Calculated properties

We ran DFT-r2SCAN on KCu3S3 (space group P-6m2, #187) and found that its cell volume is 133.1 Å³, its number of atoms in the cell is 7 and its volume per atom is 19.01 Å³.

When ZrS2 (space group Pca2_1, #29) is calculated with MACE-MPA-0 (machine-learned potential), the cell volume is 242.1 Å³ and the number of formula units Z is 4.

When Ba2ZrPbO6 (space group I4/m, #87) is calculated with mBEEF, the cell volume is 306.4 Å³ and the number of formula units Z is 2.

When MgMn2Ni4Sn (space group P4/mmm) is calculated with DFT-r2SCAN, the cell volume (Z = 1) is 106.1 Å³.

When Ba2Li4Sn2SeS5Te2 (space group Cm, #8) is calculated with PET-OMat-S+D3(BJ) (machine-learned potential), the cell volume is 824.8 Å³, the number of formula units Z is 2 and the volume per atom is 25.77 Å³.

We ran DFT-PBEsol on ScTiRe4 (space group F-43m) and found that its cell volume (Z = 4) is 393.4 Å³.

When NaNbO3 (space group R3m) is calculated with PET-OMat-S (machine-learned potential), the cell volume (hexagonal axes) is 196.2 Å³ and the number of atoms in the cell is 15.

When Mn3Al (space group Fm-3m) is calculated with DFT-PBE (remark: not the ground state; doubtful: the run may have ended in a false, metastable or unconverged electronic or spin state), the cell volume (16 atoms) is 186.3 Å³.

When AcH2 (space group Fm-3m) is calculated with r2SCAN+rVV10, the cell volume (Z = 4) is 205.0 Å³.

We ran DFT-r2SCAN on NbCoGe (space group Pnma, #62) and found that its cell volume is 167.0 Å³, its number of atoms in the cell is 12 and its volume per atom is 13.92 Å³.

When KCa2CuO2Cl3 (space group Pmma, #51) is calculated with DFT-r2SCAN, the cell volume is 354.6 Å³ and the number of formula units Z is 2.

We ran DFT-r2SCAN on InAl2NAs2 (space group P3m1) and found that its cell volume is 240.3 Å³ and its number of atoms in the cell is 12.